Al2Cu in P2/m by PBEsol => volume of the conventional unit cell (6 atoms) 84.89 Å³
AlGaSb2 in P-4m2 by PBE => volume of the conventional unit cell 120.1 Å³, number of formula units Z 1
rock-salt indium nitride in Fm-3m by LDA => volume of the conventional unit cell 97.19 Å³, number of atoms in the cell 8
Ni4Pd in C2/m by PBEsol => volume of the conventional unit cell (Z = 2) 113.1 Å³, volume per atom 11.31 Å³
AgMg2Zr2 in I4/mmm by r2SCAN => volume of the conventional unit cell (10 atoms) 211.2 Å³
DyNiSb in P42/mmc by PET-OMat-S (machine-learned potential) => volume of the conventional unit cell 134.6 Å³, number of formula units Z 2
SbInTe2 in R-3m by PET-OMAD-S (machine-learned potential) => volume of the conventional unit cell (hexagonal axes, Z = 3) 366.5 Å³
BiGaHRb in P3m1 by MS2 => volume of the conventional unit cell (4 atoms) 111.3 Å³
V3W2Al in P4/mmm by r2SCAN => volume of the conventional unit cell (Z = 1) 86.45 Å³
NaZn2ScO4 in P-3m1 by HSE06 => volume of the conventional unit cell 94.56 Å³, number of formula units Z 1
bcc niobium by PBE => volume of the conventional unit cell (2 atoms) 36.15 Å³, volume per atom 18.08 Å³
Lu2Pt2O7 in Fd-3m by r2SCAN => volume of the conventional unit cell (88 atoms) 1025 Å³, volume per atom 11.65 Å³
Br3MgTl in P63/mmc by r2SCAN => volume of the conventional unit cell 302.5 Å³, number of atoms in the cell 10
AlGaO8V2 in P-1 by PET-OMAD-S (machine-learned potential) => volume of the conventional unit cell 227.8 Å³, number of atoms in the cell 24
As3CNb4 in Pmmm by SevenNet-0 (machine-learned potential) => volume of the conventional unit cell 130.4 Å³, number of formula units Z 1, volume per atom 16.30 Å³
Au2N3PRb2Ti2 in Fmm2 by PET-OMAD-S (machine-learned potential) => volume of the conventional unit cell (Z = 4) 935.0 Å³